First-principles data

[r2SCAN] ZrTi3Mn8 in P3m1: unit cell volume (12 atoms) = 178.1 Å³, volume per atom = 14.84 Å³
[Stillinger-Weber (force field)] Cd2SeTe in #160: unit-cell volume (hexagonal axes) = 737.8 Å³, number of formula units Z = 6
[r2SCAN+rVV10] Ba2CdCl2F4 in #68: unit-cell volume (Z = 4) = 706.0 Å³
[PBE+U] Fe2O10Sr5W in #139: unit cell volume = 529.9 Å³, number of formula units Z = 2, volume per atom = 14.72 Å³